1. NiAg₃ in Pmmm: PBEsol+DMFT electronic heat capacity coefficient γ 8.020 mJ/(mol K²)
2. La₃GaO in Pm3̄m: a learned potential, harmonic, on a structure that the potential relaxed and DFT didn't ratio of the lowest phonon gap's upper edge to its lower (1 if there is no gap) by a learned potential 1.8, zero-point energy by a learned potential 27.9 meV per atom, vibrational entropy at 298 K by a learned potential 199.0 J/(mol K)
3. Hf₂Mn in I4/mmm, keeping the Ta₂Mn lattice: PBEsol+DMFT electronic heat capacity coefficient γ 12.651 mJ/(mol K²)
4. CoPtPd2 in Pmm2: PBEsol+DMFT electronic heat capacity coefficient γ 85.20 mJ/(mol K²)
5. B1 aluminum nitride (AlN): DFT-r2SCAN isochoric heat capacity (50 K) 0.4 J/(mol K), isochoric heat capacity (100 K) 5.0 J/(mol K), isochoric heat capacity (200 K) 20.4 J/(mol K), isochoric heat capacity (298 K) 31.4 J/(mol K), isochoric heat capacity (600 K) 44.0 J/(mol K), isochoric heat capacity (1000 K) 47.6 J/(mol K); vs experiment: AlN (P63mc): heat capacity = 30.2 J/(mol K) (300 K, tabulated as constant-volume specific heat)
6. NiSn in P6₃/mmc: PBEsol+DMFT electronic heat capacity coefficient γ 2.958 mJ/(mol K²)
7. BaPdPtBi₂ in P2₁/m: r²SCAN+rVV10 energy above hull 0.0 meV/atom, cohesive energy 4.29 eV/atom, states at Fermi level 0.51 per eV per atom, unenhanced Sommerfeld coefficient 6.00 mJ/(mol K²), density 10.94 g/cm³, formation energy with spin-orbit coupling -0.651 eV/atom
8. TiTaMoIr in F-43m: PBEsol+DMFT electronic heat capacity coefficient γ 2.516 mJ/(mol K²)
9. Sr₂Ni₃IrAs₄ in P4̄m2: DFT-r2SCAN energy above hull 54 meV/atom, cohesive energy 4.30 eV/atom, states at Fermi level 0.57 per eV per atom, unenhanced Sommerfeld coefficient 13.5 mJ/(mol K²), density 7.98 g/cm³, formation energy with spin-orbit coupling -0.678 eV/atom
10. Lu₂NiIrAl₄ in Amm2, 1/1 superlattice: PBEsol+DMFT electronic heat capacity coefficient γ 10.968 mJ/(mol K²)
11. silicon lithium boron oxide glass (Si₀.₅₉Li₀.₃B₀.₁₁O₁.₄₉₅): r²SCAN+rVV10 (remark: a learned potential made the glass) vibrational entropy at 300 K 1.73 k_B per atom, zero-point energy 101 meV/atom
12. CuMnAsO₆ in P3̄1c: r²SCAN+U energy above hull 112 meV/atom, states at Fermi level 0.24 per eV per atom, unenhanced Sommerfeld coefficient 5.22 mJ/(mol K²), density 5.63 g/cm³
13. Ag3In in P-6m2: PET-OMAD-S (machine-learned potential) entropy at 298.15 K 180.80 J/(mol K)
14. YFeCo₃B in P6/mmm: DFT-r2SCAN vibrational entropy (50 K) 10.2 J/(mol K), vibrational entropy (100 K) 43.8 J/(mol K), vibrational entropy (200 K) 110.4 J/(mol K), vibrational entropy (298 K) 159.6 J/(mol K), vibrational entropy (600 K) 256.8 J/(mol K), vibrational entropy (1000 K) 331.8 J/(mol K)
15. CaSn3Se4 in Cmmm: r²SCAN+rVV10 energy above hull 58 meV/atom, cohesive energy 3.81 eV/atom, states at Fermi level 0.003 per eV per atom, unenhanced Sommerfeld coefficient 0.064 mJ/(mol K²), density 5.51 g/cm³, formation energy with spin-orbit coupling -0.876 eV/atom
16. Ca₇In₃O₂ in Cmmm: DFT-r2SCAN energy above hull 0.0 meV/atom, cohesive energy 3.70 eV/atom, states at Fermi level 0.29 per eV per atom, unenhanced Sommerfeld coefficient 8.3 mJ/(mol K²), density 3.86 g/cm³
17. RhZn in C2/m: DFT-r2SCAN energy above hull 77 meV/atom, cohesive energy 3.81 eV/atom, states at Fermi level 0.39 per eV per atom, unenhanced Sommerfeld coefficient 1.82 mJ/(mol K²), density 10.31 g/cm³
18. Gd3Cu4Ge4 in Immm: DFT-r2SCAN energy above hull 0.0 meV/atom, cohesive energy 4.57 eV/atom, states at Fermi level 0.21 per eV per atom, unenhanced Sommerfeld coefficient 5.4 mJ/(mol K²), density 8.60 g/cm³; vs experiment: density = 8.2 g/cm³ (Gd6Cu8Ge8 type)
19. Ta₃NbV₂N₆ in P6̄: PBEsol+DMFT electronic heat capacity coefficient γ 7.34 mJ/(mol K²)
20. RhAgTe₄ in P2/m, (100) surface, 5.1-Å-thick slab: PBEsol+DMFT electronic heat capacity coefficient γ 10.224 mJ/(mol K²)
21. Ca₅Ga₉ in Cmcm: DFT-r2SCAN energy above hull 8 meV/atom, cohesive energy 3.15 eV/atom, states at Fermi level 0.22 per eV per atom, unenhanced Sommerfeld coefficient 7.3 mJ/(mol K²), density 4.54 g/cm³
22. CrReO4 in C2/m: r²SCAN+U vibrational entropy (50 K) 3.0 J/(mol K), vibrational entropy (100 K) 16.2 J/(mol K), vibrational entropy (200 K) 53.4 J/(mol K), vibrational entropy (298 K) 90.0 J/(mol K), vibrational entropy (600 K) 176.4 J/(mol K), vibrational entropy (1000 K) 248.4 J/(mol K)
23. Ca₂LaNi₄Al₂ in C2/m: DFT-r2SCAN energy above hull 29 meV/atom, cohesive energy 4.14 eV/atom, states at Fermi level 0.60 per eV per atom, unenhanced Sommerfeld coefficient 12.69 mJ/(mol K²), density 4.92 g/cm³
24. Sr₆PdAu in R3̄: DFT-r2SCAN energy above hull 4 meV/atom, cohesive energy 2.69 eV/atom, states at Fermi level 0.64 per eV per atom, unenhanced Sommerfeld coefficient 12.16 mJ/(mol K²), density 3.84 g/cm³, formation energy with spin-orbit coupling -0.401 eV/atom
25. Ag₂MgTiS₄ in I4̄: DFT-r2SCAN isochoric heat capacity (50 K) 64.8 J/(mol K), isochoric heat capacity (100 K) 112.8 J/(mol K), isochoric heat capacity (200 K) 162.4 J/(mol K), isochoric heat capacity (298 K) 180.0 J/(mol K), isochoric heat capacity (600 K) 194.4 J/(mol K), isochoric heat capacity (1000 K) 197.6 J/(mol K)
26. K₄Y₃ThS₈ in R3̄m: r²SCAN+rVV10 energy above hull 25 meV/atom, cohesive energy 5.11 eV/atom, states at Fermi level 0.30 per eV per atom, unenhanced Sommerfeld coefficient 11.2 mJ/(mol K²), density 3.67 g/cm³, formation energy with spin-orbit coupling -2.131 eV/atom
27. Lu₃Ni₆Si₂ in Im3̄m: DFT-r2SCAN vibrational entropy (50 K) 29 J/(mol K), vibrational entropy (100 K) 107 J/(mol K), vibrational entropy (200 K) 246 J/(mol K), vibrational entropy (298 K) 344 J/(mol K), vibrational entropy (600 K) 528 J/(mol K), vibrational entropy (1000 K) 667 J/(mol K)
28. LiMnUSe4 in Imma: r²SCAN+rVV10 energy above hull 48 meV/atom, cohesive energy 4.35 eV/atom, states at Fermi level 0.29 per eV per atom, unenhanced Sommerfeld coefficient 4.76 mJ/(mol K²), density 5.98 g/cm³, formation energy with spin-orbit coupling -1.231 eV/atom
29. Mg₄Pd₇Ga₆ in Im3̄m: DFT-r2SCAN energy above hull 21 meV/atom, cohesive energy 3.71 eV/atom, states at Fermi level 0.35 per eV per atom, unenhanced Sommerfeld coefficient 14.1 mJ/(mol K²), density 7.64 g/cm³
30. LaZn₂GaGe in Imm2: DFT-r2SCAN energy above hull 48 meV/atom, cohesive energy 3.25 eV/atom, states at Fermi level 0.22 per eV per atom, unenhanced Sommerfeld coefficient 2.55 mJ/(mol K²), density 6.98 g/cm³
31. Y2Sc2C3 in C2/m: DFT-r2SCAN energy above hull 64 meV/atom, cohesive energy 6.07 eV/atom, states at Fermi level 0.11 per eV per atom, unenhanced Sommerfeld coefficient 1.82 mJ/(mol K²), density 4.08 g/cm³
32. Na₆CuS₄ in P6₃mc: PBEsol+DMFT electronic heat capacity coefficient γ 29.80 mJ/(mol K²)